r2SCAN gives SrPdCuAl [#160] an energy above the ground-state hull of 9 meV/atom, an atomization energy per atom of 3.87 eV/atom, a total density of states (TDOS) at EF of 0.47 per eV per atom, a band value of the electronic specific heat coefficient of 4.40 mJ/(mol K²) and a density ρ of 5.40 g/cc.

r2SCAN predicts that dimagnesium germanide (Mg2Ge) [#129] has an entropy S at T = 298.15 K of 98.58 J/(mol K). When Mg2Ge (Fm-3m) is measured, the standard entropy is 86.7 J/(mol K) (298 K).

r2SCAN gives Pt7Ga [#225] an energy above the ground-state hull of 14 meV/atom, an atomization energy per atom of 5.55 eV/atom, a total density of states (TDOS) at EF of 1.25 per eV per atom, a band value of the electronic specific heat coefficient of 23.52 mJ/(mol K²), a density ρ of 19.67 g/cc and an E_form (SOC) of -0.222 eV/atom.

r2SCAN gives Hf4PdAl [I422] an energy above the ground-state hull of 67 meV/atom, an atomization energy per atom of 5.89 eV/atom, a total density of states (TDOS) at EF of 0.97 per eV per atom, a band value of the electronic specific heat coefficient of 13.68 mJ/(mol K²), a density ρ of 11.85 g/cc and an E_form (SOC) of -0.367 eV/atom.